DFT-r2SCAN predicts that Ga2BiBO6 in C2/c, #15 has an electrons per atom (filled shells, Bi 6s) of 1.9, a band centre from the valence band top (filled shells, Bi 6s) of -7.79 eV, an electrons per atom (filled shells, Bi 6p) of 1.2, a band centre from the valence band top (filled shells, Bi 6p) of -3.42 eV, an electrons per atom (filled shells, Ga 4s) of 0.5 and a band centre from the valence band top (filled shells, Ga 4s) of -6.12 eV.
DFT-r2SCAN predicts that Cu2SrP4 in Fddd, #70 has a formation energy of -0.54 eV per atom.
r²SCAN+U predicts that MnP4O12 in P2_1, #4 has an elastic constant (C44) of 22.3 GPa, an elastic constant (C55) of 27.7 GPa, an elastic constant (C66) of 35.9 GPa, an elastic constant (C15) of 15.0 GPa, an elastic constant (C25) of -2.8 GPa and an elastic constant (C35) of 11.3 GPa.
HSE06 + spin-orbit coupling predicts that Pt5TlAs in P4/mmm has a undoped Seebeck coefficient (300 K) of -2 μV/K, a undoped Seebeck coefficient (600 K) of -3 μV/K and a undoped Seebeck coefficient (900 K) of -5 μV/K.
DFT-r2SCAN gives LaNbO4 (lanthanum niobate) in P2/c, #13 (T = 600 K) a lattice thermal conductivity (a) of 3.0 W/(m K), a lattice thermal conductivity (b) of 2.4 W/(m K) and a lattice thermal conductivity (c) of 3.0 W/(m K).
DFT-r2SCAN gives ZnGeS3O12 in R3c, #161 (remark: signs depend on the cell's orientation) an ions' part of the Pockels coefficient (r33) of -0.19 pm/V, an ions' part of the Pockels coefficient (r22) of 0.07 pm/V, an ions' part of the Pockels coefficient (r13) of 0.29 pm/V and an ions' part of the Pockels coefficient (r51) of -0.16 pm/V.
DFT-r2SCAN gives a (111) slab of Mo7Al5N14 in Cmcm, #63 a surface energy of 2.67 J/m².
DFT-r2SCAN predicts that Zr2AgZn2 in P4/mbm has a reflectance (450 nm) of 50 %, a reflectance (550 nm) of 54 %, a reflectance (633 nm) of 57 % and a reflectance (650 nm) of 57 %.
r²SCAN+rVV10 with HSE06 band edges predicts that the cubic HfO2(110)/rhombohedral IrF3(10-14) interface has a valence offset (film less substrate) of -1.24 eV and a conduction offset (film less substrate) of 0.96 eV.
DFT-r2SCAN predicts that GaNaGe2O6 in C2/c, #15 has a formation energy of -1.95 eV per atom.
PET-OMat-S (machine-learned potential) predicts that a neutral C antisite on the Ge site (site 3 of 3) in Si7C2Ge5 in C2, #5 (vs. pure elements, 56 atoms/cell) has a formation energy of 1.64 eV.
DFT-r2SCAN predicts that a (001) slab of KRbCO3 in P2_1/c, #14 has a surface energy of 0.32 J/m².
DFT-r2SCAN predicts that Ir12Fe3Cr in P4/mmm, #123 has a bulk modulus of 306 GPa.
DFT-r2SCAN predicts that Ba5B3O9Br in C222_1, #20 has a gap slope with pressure of 56.1 meV/GPa, a calculated gap slope with log volume of -3.63 eV, a calculated least direct gap slope with log volume of -4.28 eV and a hydrostatic bulk modulus of 64.8 GPa.
HSE06+D3(BJ) predicts that Pt2Sn2TiSe10 in C2/m, #12 has a calculated band gap of 0.38 eV.
DFT-r2SCAN predicts that AuMg23Y6 in Fm-3m, #225 has a formation energy of -0.14 eV per atom.